ZrBi (#198) by DFT (r2SCAN) → conventional cell volume 196.4 Å³, number of formula units Z 4, volume per atom 24.55 Å³